Computed values

crystal  symmetry  experiment  functional  vibrational entropy (50 K) [J/(mol K)]  vibrational entropy (100 K) [J/(mol K)]  vibrational entropy (200 K) [J/(mol K)]  vibrational entropy (298 K) [J/(mol K)]  vibrational entropy (600 K) [J/(mol K)]  vibrational entropy (1000 K) [J/(mol K)]
Na6ZnS4  P63mc  -  r²SCAN  31  113  257  358  542  681
NdPS  Pnma  -  r²SCAN  7.2  25.8  61.5  87.3  136.8  174.6
LiSr3Be3(BO3)3F4  R3m  -  r²SCAN  25  99  253  384  690  954
MoFe2B4  Immm  -  r²SCAN  2.1  16.8  58.8  100.8  199.5  282.8
ScInTe3  Cmc21  -  r2SCAN+rVV10  41.5  96.0  170.5  218.0  304.0  367.0
Li3AuS2  Ibam  -  r²SCAN  19.8  52.2  116.4  166.2  263.4  338.4
Th2N2Te  I4/mmm  -  r²SCAN  22.5  59.0  113.5  153.5  232.5  294.5
Cs2TiF6  P-3m1  -  r²SCAN  49.5  117.0  219.6  293.4  437.4  549.0
BaTb2NiO5  Immm  -  r2SCAN+U  19.8  66.6  156.6  226.8  369.0  479.7
NaTm(SO4)2  P21/m  -  r²SCAN  20  68  156  228  388  526
C5H10N2O  Cc  -  r2SCAN+rVV10  25  63  128  182  326  477
Li5CrBr8  Cmmm  -  r2SCAN+U  71  196  389  518  755  931
CaLaAgTe2Se  Cmcm  -  r2SCAN+rVV10  45.6  116.4  209.4  267.0  370.2  446.4
orthorhombic perovskite strontium hafnium oxide (SrHfO3)  Pnma  standard entropy = 113 J/(mol K) (298 K)  r²SCAN  9.0  34.0  82.0  119.5  197.5  259.0
BaMgSnSb2  Cmc21  -  r2SCAN+rVV10  42.5  100.5  176.5  224.0  310.0  373.0
fergusonite terbium orthoniobate (TbNbO4)  -  -  r²SCAN  7.2  30.0  78.0  118.8  208.2  280.8